Calculated properties

1. As2CoFePd2 [P-4m2]: PBEsol elastic constant C13 154.0 GPa, elastic constant C33 311.3 GPa, elastic constant C44 28.35 GPa, largest spin moment on one atom 0.153 μB, Poisson's ratio (Hill average) 0.390, longitudinal speed of sound in a polycrystal 5.003 km/s
2. O4SnTi [Cmmm], tin–titanium anti-site defect pair, charge: 0: r2SCAN energy to exchange two nearby atoms 0.25 eV
3. BaBAsS4 [Pnma], (100) surface, ending in S over BAs, 2 S and S: r²SCAN+rVV10 surface energy 0.33 J/m2
4. Se5Sr6 [C2/m], valence-band holes: HSE06 with spin–orbit coupling highest power factor over relaxation time (300 K) 15 ×10¹⁰ W/(m K² s), highest power factor over relaxation time (600 K) 18 ×10¹⁰ W/(m K² s), highest power factor over relaxation time (900 K) 17 ×10¹⁰ W/(m K² s)
5. BaO9Si3Sr2 [P-1]: r²SCAN with spin–orbit coupling r2SCAN gap with the coupling 5.23 eV
6. Mg4N8Nb3Ta [R-3m]: r2SCAN states at the Fermi level 0.30 per eV per atom
7. 3R-MoS2 [R3m], at 600 K: r²SCAN+rVV10 lattice thermal conductivity 33 W/(m K), isotopically pure lattice thermal conductivity 36 W/(m K), lattice thermal conductivity in 100 nm grains 19 W/(m K), lattice thermal diffusivity 15 mm²/s, isochoric heat capacity 2.19 MJ/(m³ K), heat capacity weighted anharmonic linewidth percent of frequency 0.46
8. Ag3BaSi [P4/nmm]: r2SCAN mean Bader basin volume (Ba) 26.4 Å³, mean Bader basin volume (Ag) 23.0 Å³, mean Bader basin volume (Si) 20.5 Å³
9. CaAu0.5Cu1.5Si2 [I4/mmm], chemically disordered alloy: r2SCAN volume 16.8 Å³/atom
10. Br4Cl2KLiTe [C2]: MACE-MPA-0+D3(BJ) (machine-learned potential) volume 31.4 Å³/atom
11. Bi3K3S8Sn [R-3m]: r²SCAN+rVV10 volume 27.9 Å³/atom
12. YZr5 [P-62m]: r2SCAN shear modulus 42.2 GPa, Young's modulus 108 GPa, Poisson ratio 0.28, density 6.11 g/cm³, hydrostatic bulk modulus 82.8 GPa, universal anisotropy index 0.06
13. YPdSi2 [Pnma]: r2SCAN colour CIELAB (L*) 77, colour CIELAB (a*) 1, colour CIELAB (b*) 5, colour CIELAB (C*) 5
14. HfZrGa2 [I41md], (110) surface, 4.1 Å film: TM (remark: doubtful) work function 4.52 eV
15. CoNiSe4 [Pnma]: r²SCAN+DMFT at 600 K with a fixed double counting, paramagnetic paramagnet's gap by DMFT 0.0 eV, mass enhancement by DMFT 1.30, electronic heat capacity coefficient γ by DMFT, per formula unit 5.4 mJ/(mol K²), largest instantaneous local moment along one axis by DMFT 1.30 μB, paramagnet's largest lasting local moment along one axis by DMFT 0.17 μB
16. HgMg3Se4 [Pmn2_1], Hg_Mg defect, position 2a, x/a = 0, y/b = 0.17, z/c = 0: r²SCAN+rVV10 with HSE06 band edges transition level above valence band (+1/0) 0.15 eV, transition level below conduction band (+1/0) 2.42 eV
17. zinc thioaluminate [R-3m]: r²SCAN+D3(BJ) lowest optical phonon at the zone centre (negative if imaginary) 56.67 cm⁻¹
18. C4F12P2 [P-1], at 1.5 GPa: rVV10 lowest optical phonon at the zone centre (negative if imaginary) 36.54 cm⁻¹
19. Ag3RhSr4 [R-3m]: LDA volume 24.6 Å³/atom
20. Cd2Mg2S2SeTe [Pm]: r2SCAN formation energy -1.07 eV/atom
21. aluminum arsenide, (111)-plane biaxial strain: -2%: r²SCAN+D4 lowest optical phonon at the zone centre (negative if imaginary) 370.6 cm⁻¹, mean electronic relative permittivity 8.094, long-wavelength refractive index (mean over directions) 2.845, birefringence (extraordinary less ordinary index) 0.040 [experiment: unstrained AlAs (F-43m): refractive index 2.95 (at 850 nm); unstrained AlAs (zincblende, F-43m): electronic permittivity 8.16]
22. La3UO6Cl3 [P63/m]: r2SCAN electrons per atom (filled shells, U 5f) 2.4, band centre from the valence band top (filled shells, U 5f) -2.22 eV, electrons per atom (filled shells, O 2p) 4.6, band centre from the valence band top (filled shells, O 2p) -2.45 eV, electrons per atom (filled shells, Cl 3p) 5.4, band centre from the valence band top (filled shells, Cl 3p) -2.24 eV
23. As5Ga3In2 [I-4m2]: PET-MAD-S 1.6+D3(BJ) (machine-learned potential) mean lattice thermal conductivity at 300 K 17.35 W/(m K), lattice thermal conductivity across the c axis at 300 K 19.90 W/(m K), mean lattice thermal conductivity at 300 K with a single isotope of each element 17.46 W/(m K)
24. As2FeK3 [Ibam]: r²SCAN+rVV10 shifted to the HSE06 gap refractive index at 589 nm (along a) 3.34, refractive index at 589 nm (along b) 2.99, refractive index at 589 nm (along c) 2.88
25. trigonal Ti6O(0001) deposited on hexagonal BN(0001): r²SCAN+rVV10 shortest distance across 2.24 Å, interface dipole 1.63 eV
26. Sr3LaP3 [P213]: r²SCAN+rVV10 and r²SCAN electron Frohlich coupling 1.31, electron polaron binding 43 meV, electron polaron mass 0.94 m_e, hole Frohlich coupling 0.971, hole polaron binding 31 meV, hole polaron mass 0.57 m_e
27. ilmenite-type magnesium metagermanate, Ge_Mg defect: HSE06 (remark: further charges may be stable) transition level above valence band (+2/0) 4.07 eV, transition level below conduction band (+2/0) 1.86 eV
28. IGZO [P2/m], Al_Zn–Sn_Ga center, atomically ordered alloy: PBE0 binding energy (positive if they attract) (Al_Zn(+1) + Sn_Ga(+1) → Al_Zn–Sn_Ga(+2)) -0.34 eV
29. TiSi2O6 [C2], +1.2% uniaxial strain along [010]: r2SCAN (remark: doubtful) electron effective mass 5.91 m_e
30. Cu6ILuO8 [Fm-3m]: r2SCAN states at the Fermi level per eV per atom of its element (Lu 5d) 0.007, states at the Fermi level per eV per atom of its element (Lu 4f) 0.005, states at the Fermi level per eV per atom of its element (Cu 3d) 0.22, states at the Fermi level per eV per atom of its element (I 5p) 0.032, states at the Fermi level per eV per atom of its element (O 2p) 0.24
31. Ag2Cl9Cs3Pd [P-3m1]: r²SCAN+rVV10 mean Bader charge (Cs) 0.87 e, mean Bader charge (Ag) 0.77 e, mean Bader charge (Pd) 0.90 e, mean Bader charge (Cl) -0.56 e
32. B4V [Immm]: PBEsol lowest optical phonon at the zone centre (negative if imaginary) 419.6 cm⁻¹